Oxygen at the nitrogen position in orthorhombic Ba2BN2F (space group Pnma) (site 4c at 0.31 0.25 0.74) was studied in r2SCAN with HSE06 band edges, where its unpaired electron number in the q = +1 state equals 0.00, its unpaired electron number in the q = 0 state equals 1 and its unpaired electron number in the q = -1 state equals 0.00.

Ta on Hf's site in HfO2 (space group Pca21) was studied in r2SCAN with HSE06 band edges (remark: further charges may be stable), where its unpaired electron number in the q = +1 state equals 0.00, its unpaired electron number in the q = 0 state equals 1, its unpaired electron number in the q = -1 state equals 2 and its unpaired electron number in the q = -3 state equals 0.00.

Within r2SCAN with HSE06 band edges, an aluminum-on-sulfur antisite in orthorhombic CaAl4S7 (space group Pmn2_1) (site 4b at 0.24 0.82 0.35) (remark: further charges may be stable) is found to have an unpaired electron number in the q = +3 state of 0.00, an unpaired electron number in the q = +1 state of 0.00, an unpaired electron number in the q = -1 state of 0.00, an unpaired electron number in the q = -2 state of 1 and an unpaired electron number in the q = -3 state of 0.00.

Within r2SCAN with HSE06 band edges, interstitial Mg in ZrO2 (space group P42/nmc) (remark: further charges may be stable) is found to have an unpaired electron number in the q = +2 state of 0.00 and an unpaired electron number in the q = +1 state of 1.

Within r2SCAN with HSE06 band edges, tantalum at the tungsten position in triclinic Cu2WO4 (space group P-1) (site 2i at 0.49 0.07 0.82) (remark: further charges may be stable) is found to have an unpaired electron number in the q = 0 state of 1 and an unpaired electron number in the q = -1 state of 0.00.

Fluorine at the oxygen position in brannerite-type MgV2O6 (site 4i at 0.35 0 0.89) was studied in r2SCAN with HSE06 band edges, where its unpaired electron number in the q = +1 state equals 0.00 and its unpaired electron number in the q = 0 state equals 1.

A silver-on-indium antisite in orthorhombic AgInS2 was studied in r2SCAN with HSE06 band edges, where its unpaired electron number in the q = 0 state equals 0.00, its unpaired electron number in the q = -1 state equals 1 and its unpaired electron number in the q = -2 state equals 0.00.

Within r2SCAN with HSE06 band edges, lithium at the strontium position in orthorhombic SrSnO3 (space group Imma) (remark: The perfect crystal gains by a distortion that a defect or a carrier set off in another calculation, so it is probably unstable at 0 K, and these numbers are for the undistorted form) is found to have an unpaired electron number in the q = +2 state of 1, an unpaired electron number in the q = +1 state of 0.00, an unpaired electron number in the q = 0 state of 1 and an unpaired electron number in the q = -1 state of 0.00.

Within r2SCAN with HSE06 band edges, a vanadium-on-indium antisite in orthorhombic InVO4 is found to have an unpaired electron number in the q = +2 state of 0.00, an unpaired electron number in the q = +1 state of 1, an unpaired electron number in the q = 0 state of 2 and an unpaired electron number in the q = -1 state of 3.

Within r2SCAN with HSE06 band edges, interstitial Y in 2H-YCuO2 (space group P63/mmc) is found to have an unpaired electron number in the q = +3 state of 0.00, an unpaired electron number in the q = +2 state of 1, an unpaired electron number in the q = +1 state of 0.00, an unpaired electron number in the q = 0 state of 1, an unpaired electron number in the q = -1 state of 0.00 and an unpaired electron number in the q = -2 state of 1.

Within r2SCAN with HSE06 band edges, lithium at the calcium position in orthorhombic Ca2Al2Sn2O9 (space group Pbcn) (remark: further charges may be stable) is found to have an unpaired electron number in the q = 0 state of 1 and an unpaired electron number in the q = -1 state of 0.00.

As on Si's site in Si5O(PO4)6 (space group R-3) (site 6c at 0 0 0.18) was studied in r2SCAN with HSE06 band edges, where its unpaired electron number in the q = +1 state equals 0.00, its unpaired electron number in the q = 0 state equals 1 and its unpaired electron number in the q = -1 state equals 0.00.

B on C's site in CaB2C2 (space group I4/mcm) was studied in r2SCAN with HSE06 band edges (remark: further charges may be stable), where its unpaired electron number in the q = +2 state equals 1, its unpaired electron number in the q = 0 state equals 1 and its unpaired electron number in the q = -1 state equals 0.00.

A vacancy on the sulfur sublattice in tetragonal Cu2MgTiS4 (space group I-42m) was studied in r2SCAN with HSE06 band edges, where its unpaired electron number in the q = +2 state equals 0.00, its unpaired electron number in the q = +1 state equals 1, its unpaired electron number in the q = 0 state equals 0.00 and its unpaired electron number in the q = -1 state equals 1.

Fluorine at the oxygen position in epsilon-Ag2V4O11 (site 4i at 0.18 0 0.02) was studied in r2SCAN with HSE06 band edges (remark: further charges may be stable), where its unpaired electron number in the q = +1 state equals 0.00 and its unpaired electron number in the q = 0 state equals 1.

Within r2SCAN with HSE06 band edges, nitrogen at the oxygen position in 3R-LaCuO2 is found to have an unpaired electron number in the q = +1 state of 2, an unpaired electron number in the q = 0 state of 1 and an unpaired electron number in the q = -1 state of 0.00.

Tungsten at the arsenic position in trigonal SrAs2O6 (space group P-31m) was studied in r2SCAN with HSE06 band edges (remark: further charges may be stable), where its unpaired electron number in the q = +1 state equals 0.00 and its unpaired electron number in the q = 0 state equals 1.

Within r2SCAN with HSE06 band edges, a nitrogen-on-silicon antisite in monoclinic Ca5Si2N6 (space group C2/m) (site 4i at 0.35 0 0.93) (remark: further charges may be stable) is found to have an unpaired electron number in the q = +1 state of 0.00, an unpaired electron number in the q = -1 state of 0.00 and an unpaired electron number in the q = -3 state of 2.

Ta on In's site in Sr2InTaO6 (space group C2/m) was studied in r2SCAN with HSE06 band edges, where its unpaired electron number in the q = +2 state equals 0.00, its unpaired electron number in the q = +1 state equals 1, its unpaired electron number in the q = 0 state equals 2, its unpaired electron number in the q = -1 state equals 3 and its unpaired electron number in the q = -2 state equals 0.00.

Within r2SCAN with HSE06 band edges, iron in an interstitial position in cubic C (space group Fd-3m) is found to have an unpaired electron number in the q = +2 state of 0.00, an unpaired electron number in the q = +1 state of 1, an unpaired electron number in the q = 0 state of 2 and an unpaired electron number in the q = -1 state of 1.

Within r2SCAN with HSE06 band edges, interstitial O in SrBi2O6 (space group P-31m) is found to have an unpaired electron number in the q = +3 state of 1, an unpaired electron number in the q = +2 state of 0.00, an unpaired electron number in the q = +1 state of 1 and an unpaired electron number in the q = 0 state of 0.00.

Within r2SCAN with HSE06 band edges, interstitial hafnium in tetragonal Hf2ON2 (space group I4/mmm) (remark: further charges may be stable) is found to have an unpaired electron number in the q = +4 state of 0.00, an unpaired electron number in the q = +3 state of 1 and an unpaired electron number in the q = +2 state of 0.00.

Sb on Sn's site in Ga4SnS7 (space group Pc) was studied in r2SCAN with HSE06 band edges, where its unpaired electron number in the q = +1 state equals 0.00, its unpaired electron number in the q = 0 state equals 1, its unpaired electron number in the q = -1 state equals 0.00 and its unpaired electron number in the q = -3 state equals 0.00.

Within r2SCAN with HSE06 band edges, P vacancy in Be2Ge2As3P (space group C2) (remark: further charges may be stable) is found to have an unpaired electron number in the q = 0 state of 1 and an unpaired electron number in the q = -1 state of 0.00.